Calculated properties

Formula	Symmetry	Method	Result
Ge6Si3C	Cm, monoclinic	DFT (LDA)	unit-cell volume 381.1 Å³; number of atoms in the cell 20; volume per atom 19.05 Å³
Ir2RhCu21	P2/m, monoclinic	DFT-HSE06	conventional cell volume 294.3 Å³; number of atoms in the cell 24; volume per atom 12.26 Å³
NbCoP2	P-6m2	DFT-r2SCAN	unit cell volume (8 atoms) 110.8 Å³; volume per atom 13.85 Å³
V6GaP	Pm-3	DFT-PBE	volume of the conventional unit cell (Z = 1) 104.2 Å³